Calculated properties

PuSe<sub>2</sub>O<sub>6</sub> in P2<sub>1</sub>/c, #14
functional: r2SCAN
energy above the convex hull: 0.0 meV atom⁻¹
atomization energy per atom: 4.54 eV/atom
ρ: 6.27 g/cc
spin-orbit-corrected formation energy per atom: -1.739 eV/atom

Na<sub>2</sub>Mg(SO<sub>3</sub>)<sub>2</sub>·2H<sub>2</sub>O in P-1, #2
functional: r²SCAN+rVV10
energy above the convex hull: 55 meV atom⁻¹
atomization energy per atom: 4.15 eV/atom
ρ: 2.35 g/cc

C<sub>7</sub>H<sub>8</sub>N<sub>2</sub>O<sub>3</sub>S in P-1, #2
functional: r²SCAN+rVV10
energy above the convex hull: 206 meV atom⁻¹
atomization energy per atom: 4.81 eV/atom
ρ: 1.69 g/cc

MgRb<sub>2</sub>GeTe<sub>4</sub> in I-42m, #121
functional: r²SCAN+rVV10
energy above the convex hull: 0.0 meV atom⁻¹
atomization energy per atom: 3.06 eV/atom
ρ: 4.67 g/cc
spin-orbit-corrected formation energy per atom: -0.858 eV/atom

C4H8GeO8 in P21/c
functional: r²SCAN+rVV10
energy above the convex hull: 114 meV atom⁻¹
atomization energy per atom: 4.60 eV/atom
ρ: 2.38 g/cc

Os<sub>2</sub>BaRb<sub>2</sub>O<sub>7</sub> in I4/mmm, #139
functional: r2SCAN
energy above the convex hull: 25 meV atom⁻¹
atomization energy per atom: 5.02 eV/atom
ρ: 7.60 g/cc
spin-orbit-corrected formation energy per atom: -1.724 eV/atom

Zr<sub>2</sub>NpCaO<sub>8</sub> in Cmmm, #65
functional: r2SCAN
energy above the convex hull: 83 meV atom⁻¹
atomization energy per atom: 6.79 eV/atom
ρ: 5.94 g/cc
spin-orbit-corrected formation energy per atom: -3.440 eV/atom

Al<sub>2</sub>Na<sub>2</sub>SiS<sub>6</sub> in Cc, #9
functional: r2SCAN
energy above the convex hull: 0.0 meV atom⁻¹
atomization energy per atom: 4.15 eV/atom
ρ: 2.10 g/cc